Computed values

1. Ge3O4 (Pbam): r2SCAN electron polaron coupling constant α 1.95, electron polaron stabilization energy 130 meV, electron polaron effective mass 1.2 mₑ, Fröhlich electron-phonon coupling parameter for holes 2.43, polaron binding energy for holes 162 meV, h⁺ polaron eff. mass 2.2 mₑ
2. VRh6Zn (P4/mmm): r2SCAN formation energy from the elements -0.3 eV atom⁻¹
3. FeNiGa (P3m1): r2SCAN + SOC magnetic polarization J (spin only) 0.97 T
4. LiYCoF6 (P4_2nm): r2SCAN+U shifted to the HSE06 gap refractive index n (λ → ∞) 1.48, ε_∞ 2.18, 589 nm refractive index 1.49, Δn(λ → ∞) 0.026, birefringence Δn at 589 nm 0.027, V-number 85